1. trigonal TaZrTiSe6 (space group P3m1), biaxial ε∥ = +0.75%, (0001) plane: DFT (LDA) density of states within about 0.2 eV of the Fermi energy 0.424 states/eV per atom, strain-induced change in total energy 1.042 meV per atom, mean in-plane stress (negative in compression) 1.113 GPa
2. tetragonal Cu3SbTe4 (space group I-42m): DFT-HSE06 enthalpy of formation -0.16 eV atom⁻¹
3. rhombohedral Sc8C3OS4 (space group R-3m): DFT-PBEsol enthalpy of formation -1.73 eV atom⁻¹
4. titanite-type CaGe2O5 (space group C2/c): DFT-PBEsol lowest optical phonon frequency at Γ (imaginary shown as negative) 75.89 cm-1
5. monoclinic RuY2GeSi (space group C2/m): DFT-r2SCAN electron occupation of the 4p subshell per germanium atom 2.8, germanium 4p band centre (filled states only, Fermi level at zero) -3.36 eV, electron occupation of the 3p subshell per silicon atom 3.0, silicon 3p band centre (filled states only, Fermi level at zero) -2.74 eV
6. trigonal SrBa2Sb2 (space group P-3m1): HSE12s calculated Eg (direct) 1.080 eV
7. ScTlSe2O8 (space group P-3m1): MS0 (remark: doubtful) reciprocal of the direction-averaged inverse hole effective mass 3.309 mₑ
8. monoclinic Pd7Ni3 (space group C2/m): DFT-r2SCAN enthalpy of formation 0.01 eV atom⁻¹
9. hexagonal AlTi2TaB8 (space group P6/mmm): DFT-r2SCAN ρ_calc 6.224 g/cm^3, average nearest-neighbor distance ⟨dNN⟩ 1.956 Å, unit cell dimension a 3.026 Å, unit cell dimension c 13.13 Å, ⟨dNN⟩ (Ti site, 12-fold coordination) 2.389 Å
10. tetragonal In5NiCa (space group P4/mmm): DFT-r2SCAN NN Ni–In separation 2.73 Å, nearest-neighbour spacing d(In–In) 2.91 Å, NN Ca–In separation 3.24 Å
11. BiGa2Al(BO3)4 (space group C2): DFT-r2SCAN phonon contribution to the Helmholtz free energy (T = 50 K) 101 meV per atom, phonon contribution to the Helmholtz free energy (T = 100 K) 100 meV per atom, phonon contribution to the Helmholtz free energy (T = 200 K) 94 meV per atom, phonon contribution to the Helmholtz free energy (T = 298 K) 83 meV per atom, phonon contribution to the Helmholtz free energy (T = 600 K) 17 meV per atom, phonon contribution to the Helmholtz free energy (T = 1000 K) -120 meV per atom
12. orthorhombic NiCaGe2 (space group Cmcm): DFT-r2SCAN pressure coefficient dω/dp of the highest optical phonon 6.0 cm-1/GPa, Grüneisen parameter of the highest-frequency mode 1.80, lowest Grüneisen parameter among modes from 50 cm-1 upward 0.7, bulk modulus (K) 83 GPa
13. La6Al2O (space group Fm-3m): DFT-r2SCAN K0 42 GPa
14. film of Zr9S2(001) on NaI(100): r²SCAN+rVV10 shortest interfacial contact distance 2.98 Å, interface dipole 0.90 eV
15. hexagonal GaZn2La (space group P63/mmc): DFT-r2SCAN bare plasma frequency ωpl 3.47 eV, r.m.s. Fermi speed 6.81 ×10⁵ m/s, ρλ 29.5 ×10⁻¹⁶ Ω m², ħω_p,min 3.11 eV, maximum Drude plasma frequency 3.64 eV, resistivity scaling figure of merit ρλ for the best axis 26.9 ×10⁻¹⁶ Ω m²
16. Cr(110)/single-layer PtSe2 contact: r²SCAN+rVV10 (remark: the sheet didn't stay whole) work per unit area to rigidly separate the interface 2.241 J m-2, interfacial separation d_int 2.168 Å, contact work function 5.035 eV, change in E_vac after adding the 2D layer 0.048 eV
17. K2Pt(NO2)4Br2 (space group P21/c): DFT-r2SCAN energy above the convex hull 21 meV per atom, cohesive energy (E_coh) 3.78 eV atom⁻¹, ρ_calc 3.56 g/cm^3, formation enthalpy with spin-orbit coupling -0.723 eV atom⁻¹
18. La4Mg (space group I4/m): DFT-r2SCAN (remark: metallic, and in good metals electrons carry most of the heat) B/G 1.84, vl 2.95 km/s, shear wave velocity 1.66 km/s, average sound velocity 1.84 km/s, T_Debye 169 K, glass limit of κ_lat 0.33 W m-1 K-1
19. monoclinic SnSc2SiO7 (space group Cm): DFT-HSE06 calculated Eg (direct) 5.977 eV
20. GaAl4N5 (space group Immm), -3% uniaxial strain along [010]: DFT-PBEsol strain-induced change in total energy 9.007 meV per atom, longitudinal stress in uniaxial tension (+) or compression (−) -11.69 GPa
21. tetragonal Cu2Ce2O2TeSe (space group P4mm): DFT-r2SCAN ⟨V_Bader⟩(Ce) 18.9 Å^3, ⟨V_Bader⟩(Cu) 14.1 Å^3, ⟨V_Bader⟩(O) 13.0 Å^3, ⟨V_Bader⟩(Te) 32.7 Å^3, ⟨V_Bader⟩(Se) 26.0 Å^3
22. orthorhombic IrCrP (space group Pnma): DFT-r2SCAN ⟨V_Bader⟩(Cr) 10.3 Å^3, ⟨V_Bader⟩(Ir) 17.3 Å^3, ⟨V_Bader⟩(P) 13.4 Å^3
23. triclinic ordered SrHf0.75Ti0.25O3 (space group P-1), N on the O site (N_O) (site 5 of 6), 1/24 substitution: DFT-PBEsol unit cell dimension a 5.701 Å, cell parameter along the b axis 5.696 Å, unit cell dimension c 8.081 Å, ⟨dNN⟩ (dopant site, 2-fold coordination) 2.116 Å, relative change in volume per atom 0.487 %
24. monoclinic RbCsGeS3 (space group C2/m): DFT-HSE06 calculated band gap 3.44 eV